1. CIrY<sub>2</sub>Zn [P4/mmm, No. 123]: DFT (r2SCAN) N(E<sub>F</sub>) 0.55 per eV per atom
2. CIrTi<sub>3</sub> [Imma, No. 74]: DFT (r2SCAN) N(E<sub>F</sub>) 0.63 per eV per atom
3. BMo<sub>4</sub>Si [P4/mcc, No. 124]: DFT (r2SCAN) N(E<sub>F</sub>) 0.68 per eV per atom
4. BiLaSb [Cmcm, No. 63]: r2SCAN+rVV10 N(E<sub>F</sub>) 0.44 per eV per atom
5. Ca3Rh2Zn3 [Pnma]: DFT (r2SCAN) N(E<sub>F</sub>) 0.47 per eV per atom
6. Bi<sub>2</sub>CaF<sub>11</sub> [Ibam, No. 72]: DFT (r2SCAN) N(E<sub>F</sub>) 0.22 per eV per atom
7. P<sub>4</sub>S<sub>3</sub>Y<sub>8</sub> [C2/m, No. 12]: DFT (r2SCAN) N(E<sub>F</sub>) 0.43 per eV per atom
8. F<sub>3</sub>HgIn<sub>3</sub> [P2<sub>1</sub>/m, No. 11]: r2SCAN+rVV10 N(E<sub>F</sub>) 0.27 per eV per atom
9. CoNSr<sub>2</sub> [P4/mmm, No. 123]: r2SCAN+rVV10 N(E<sub>F</sub>) 0.51 per eV per atom
10. Ag<sub>3</sub>PtTi<sub>8</sub> [P4/mmm, No. 123]: DFT (r2SCAN) N(E<sub>F</sub>) 0.52 per eV per atom
11. Cr<sub>5</sub>MnTa<sub>6</sub> [Immm, No. 71]: DFT (r2SCAN) N(E<sub>F</sub>) 0.74 per eV per atom
12. ScZr2In [I4/mmm]: DFT (r2SCAN) N(E<sub>F</sub>) 0.74 per eV per atom